At the AM05 level, ZnMnSn in P4/nmm (remark: not the ground state) shows a density of states N(E) averaged over approximately E_F ± 0.2 eV of 0.582 states/eV per atom, a near-E_F spin polarization of -37.61 % and a maximum spin magnetic moment on a single atom of 2.296 μ_B.
At the r2SCAN+rVV10 level, Zn₂AsBr(211) surface in I-42d (remark: perhaps lowered by a distortion) shows a surface formation energy of 0.5 J/m2.